Calculations on Li2Ba2SbAs [P-6m2] with LDA yield a conventional cell volume of 166.4 Å³ and a number of atoms in the cell of 6.